At the r2SCAN meta-GGA level, CuZn$_{2}$GaS$_{4}$ (space group P222$_{1}$) shows an electronic contribution to the dielectric constant from r2SCAN of 6.29.

According to r2SCAN meta-GGA, Cu2CdSiSe4 (space group Pmn21) has an electronic contribution to the dielectric constant from r2SCAN of 8.13.